Simulation summary

1. amorphous Si66Zr19La15 oxynitride with 59% N: r2SCAN+rVV10 (remark: a learned potential made the glass) harmonic heat capacity (100 K) 0.176 J/(g K), harmonic heat capacity (150 K) 0.279 J/(g K), harmonic heat capacity (200 K) 0.368 J/(g K), harmonic heat capacity (250 K) 0.441 J/(g K), harmonic heat capacity (300 K) 0.501 J/(g K), harmonic heat capacity (400 K) 0.589 J/(g K)
2. amorphous Ge24As15S32Te29: r2SCAN+rVV10 (remark: a learned potential made the glass) harmonic heat capacity (100 K) 0.211 J/(g K), harmonic heat capacity (150 K) 0.257 J/(g K), harmonic heat capacity (200 K) 0.282 J/(g K), harmonic heat capacity (250 K) 0.296 J/(g K), harmonic heat capacity (300 K) 0.305 J/(g K), harmonic heat capacity (400 K) 0.315 J/(g K)
3. In–Mg–Si–O glass (22.6 at.% In, 9.7 at.% Mg, 8.1 at.% Si and 59.7 at.% O): r2SCAN+rVV10 (remark: a learned potential made the glass) harmonic heat capacity (100 K) 0.190 J/(g K), harmonic heat capacity (150 K) 0.286 J/(g K), harmonic heat capacity (200 K) 0.360 J/(g K), harmonic heat capacity (250 K) 0.416 J/(g K), harmonic heat capacity (300 K) 0.459 J/(g K), harmonic heat capacity (400 K) 0.514 J/(g K)
4. amorphous Ge20As19Se37S24: r2SCAN+rVV10 (remark: a learned potential made the glass) harmonic heat capacity (100 K) 0.234 J/(g K), harmonic heat capacity (150 K) 0.291 J/(g K), harmonic heat capacity (200 K) 0.322 J/(g K), harmonic heat capacity (250 K) 0.340 J/(g K), harmonic heat capacity (300 K) 0.351 J/(g K), harmonic heat capacity (400 K) 0.363 J/(g K)
5. Si–Li–B–O glass (29.1 at.% Si, 4.3 at.% Li, 2.5 at.% B and 64.1 at.% O): r2SCAN+rVV10 (remark: a learned potential made the glass) harmonic heat capacity (500 K) 1.02 J/(g K), harmonic heat capacity (600 K) 1.09 J/(g K)
6. AsSbSe glass (atomic ratio As:Sb:Se = 26:40:34): r2SCAN+rVV10 (remark: a learned potential made the glass) harmonic heat capacity (100 K) 0.199 J/(g K), harmonic heat capacity (150 K) 0.229 J/(g K), harmonic heat capacity (200 K) 0.243 J/(g K), harmonic heat capacity (250 K) 0.249 J/(g K), harmonic heat capacity (300 K) 0.253 J/(g K), harmonic heat capacity (400 K) 0.257 J/(g K)
7. amorphous Ge22S78: r2SCAN+rVV10 (remark: a learned potential made the glass) harmonic heat capacity (500 K) 0.578 J/(g K), harmonic heat capacity (600 K) 0.587 J/(g K)
8. Ca₇Zr₂La glass: DFT-r2SCAN (remark: a learned potential made the glass; the alloy has partly unmixed; some cells are partly ordered) harmonic heat capacity (500 K) 0.410 J/(g K), harmonic heat capacity (600 K) 0.411 J/(g K)